Pd<sub>2</sub>Hf (#180) was studied in r2SCAN meta-GGA, where its average volume per atom equals 16.7 A^3/atom.
MoHf<sub>2</sub> (#139) was studied in r2SCAN meta-GGA, where its resistivity × MFP, worst axis equals 12.6 ×10⁻¹⁶ Ω m² and its spin polarization P of the electric current equals 26 %.
Within r2SCAN meta-GGA, Pa<sub>2</sub>Ba<sub>3</sub>As<sub>2</sub>O<sub>5</sub> (#139) is found to have an avg. Bader charge (Ba) of 1.42 e, an avg. Bader charge (Pa) of 2.72 e, an avg. Bader charge (As) of -1.61 e and an avg. Bader charge (O) of -1.30 e.
AgPtZrMg (#216) was studied in r2SCAN meta-GGA, where its color coordinate L* equals 75, its CIELAB red-green coordinate a* equals -1, its CIELAB yellow-blue coordinate b* equals 5 and its colour coordinate C* (CIELAB) equals 5.